Computed values

r²SCAN gives cubic NaLa₃O₄ in I4₁32 (spin polarization neglected) a mean atomic volume of 16.4 Å^3/atom.
r²SCAN predicts that monoclinic Se₅S in C2 has a net magnetization of 0.00 μB/atom.
r²SCAN gives monoclinic Zr₂Au₆In in C2/m a Vzz(Zr) of -4.03 ×10²¹ V/m², an asymmetry parameter η of the Zr EFG tensor of 0.45, a Zr NQCC (absolute value) of 17.1 MHz, a highest-frequency Zr NQR line of 4.95 MHz, a Vzz(In) of -1.58 ×10²¹ V/m² and an asymmetry parameter η of the In EFG tensor of 0.69.
r²SCAN gives the (14-50) surface of La3Pd4 in R-3 (ending in Pd over La) a tensile surface stress τ averaged over in-plane directions of 1.1 N/m.